Task: estimate the r²SCAN+rVV10 result for NaAgSrI4 [Imma].
Answer: Ag 4d electron count per atom (filled states) 10, normalized first moment of the occupied Ag 4d projected density of states about the VBM -2.33 eV, I 5p electron count per atom (filled states) 5.7 and normalized first moment of the occupied I 5p projected density of states about the VBM -1.44 eV

Q: What does r²SCANh give for Ti4Sn14IrNbO40 [P-1]?
A: The volume is 11.6 Å^3/atom.

Q: What does r²SCAN give for Ca2LaAl6 [P6/mmm]?
A: The calcium 3d density of states at the Fermi energy per eV per calcium atom is 0.44, the lanthanum 5d density of states at the Fermi energy per eV per lanthanum atom is 1.05, the lanthanum 4f density of states at the Fermi energy per eV per lanthanum atom is 0.064 and the aluminum 3p density of states at the Fermi energy per eV per aluminum atom is 0.29.

Q: What does r²SCAN+rVV10 give for Rb3GdO3 [C2/m]?
A: The shortest Gd–O distance is 2.12 Å and the shortest Rb–O distance is 2.64 Å.

Q: What does r²SCAN give for scheelite-type sodium periodate (for T = 300 K)?
A: The percentage ratio of third-order to harmonic forces under classical thermal sampling is 17, the four-phonon scattering as a percentage of all scattering of heat-carrying phonons is 12 and the tunnelling contribution as a percentage of thermal conductivity is 21.

Q: What does r²SCAN give for Rb2SnBrI3 [Immm]?
A: The m_h* (harmonic average over directions) is 0.133 m₀.

Q: What does r²SCAN with HSE06 band edges give for a substitutional P impurity at the Si site in wurtzite-kesterite copper zinc silicon sulfide?
A: The emission FWHM at 300 K for hole capture in charge state 0 is 0.39 eV.

Q: What does HSE give for CaCu2GeS4 [I-42m]?
A: The calculated energy gap is 2.52 eV.

Task: estimate the r²SCAN result for a substitutional S impurity at the O site in a sheet of GeO (germanium monoxide) (on 1 of 16 sublattice sites) (remark: doubtful).
Answer: electron affinity 2.89 eV

Q: What does r²SCAN+U give for FeGa(BO3)2 [R-3]?
A: The Néel temperature is 3.4 K, the T_MFA is 8.1 K, the paramagnetic Curie temperature θ_p is -27 K, the width of the magnon spectrum is 1.6 meV, the speed of the fastest magnons is 0.83 km s⁻¹ and the minimum spin-wave velocity is 0.23 km s⁻¹.

Q: What does GGA-PBEsol give for HfPt3Si4 [Pm]?
A: The E_form is -0.62 eV/atom.

Q: What does PBEsol + spin-orbit coupling give for TaRu3 [Pm-3m]?
A: The critical temperature T_c (Coulomb pseudopotential μ* = 0.10) is 7.2 K and the critical temperature T_c (Coulomb pseudopotential μ* = 0.16) is 3.9 K.

Q: What does r²SCAN+rVV10 with HSE06 band edges give for the SnO2(110) (rutile type)–Pt(111) interface?
A: The Schottky barrier height for electrons is 0.522 eV.

Task: estimate the HSE result for the (001) face of CaBiO(PO4) [P-1] (O termination above Bi, from the bulk band edges).
Answer: surface ionization potential 6.37 eV

Q: What does r²SCAN give for Ba4O3F2 [C2/m] (for T = 300 K)?
A: The lattice thermal conductivity (k_L) is 1.6 W/(m K), the lattice contribution to thermal conductivity in the isotopically pure limit is 1.6 W/(m K), the phonon thermal conductivity κ_ph in grains of size 100 nm is 1.3 W/(m K), the phononic thermal diffusivity is 0.96 mm²/s, the C_V/V is 1.65 MJ/(m³ K) and the anharmonic linewidth/frequency (heat-capacity-weighted, %) is 6.9.

Task: estimate the r²SCAN+rVV10 result for ordered Ba0.75Ca0.25S [Cmmm].
Answer: K/μ 1.72, P-wave velocity V_P 4.69 km s⁻¹, transverse speed of sound 2.68 km s⁻¹, mean sound speed 2.98 km s⁻¹, Debye temperature 285 K and lower limit of lattice thermal conductivity 0.58 W/(m K)

Q: What does r²SCAN+rVV10 with HSE06 band edges give for a substitutional Cl impurity at the Se site in Bi4(P2Se6)3 [P-1] (site multiplicity 2, Wyckoff letter i, coordinates 0.17, 0.78, 0.3)?
A: The ε(+1/-1) − E_v is 1.45 eV and the E_c − ε(+1/-1) is 0.60 eV.

Q: What does r²SCAN give for LaPO4 [Cmcm]?
A: The root-mean-square displacement of La along one axis at 298 K is 0.075 Å, the root-mean-square displacement of P along one axis at 298 K is 0.074 Å and the root-mean-square displacement of O along one axis at 298 K is 0.102 Å.

Task: estimate the r²SCAN+rVV10 result for a neutral Cd self-interstitial in CdSn2S3 [Imm2] (30-site supercell, all Δμ = 0 relative to the elemental phases).
Answer: E_f 1.05 eV

Q: What does HSE give for Rb2CeYSe4 [P2/m]?
A: The calculated energy gap is 2.87 eV.

Q: What does PBEsol+DMFT at 600 K with a fixed double counting give for Sc4ZrV2Fe8 [I41/a] (double counting: fixed, bands: pbesol, kelvin: 600)?
A: The minimum of the magnetic-ion character at the VBM and at the CBM (DMFT, 0 if gapless or if the gap is set by a wide band) is 0.00 %.

Task: estimate the GGA-PBEsol result for CrAg2 [I4/mmm].
Answer: N(E) within ~0.4 eV of E_F 0.513 states/eV per atom, frequency of the highest optical mode at Γ in the computed cell 202.4 cm⁻¹ and maximum spin magnetic moment on a single atom 3.631 μ_B

Task: estimate the optB88-vdW result for Ba12Al2Zn [I4/m] (remark: doubtful: it includes the strain energy of another functional's geometry).
Answer: mixing energy relative to Ba4Al and Ba4Zn in the I4/m structure -11.78 meV per atom

Task: estimate the r²SCAN result for the (010) face of Cu2GeSe3 (copper germanium selenide) [Cc] (CuGeSe2 termination above Cu2Se2).
Answer: azimuthally averaged tensile surface stress 0.8 N/m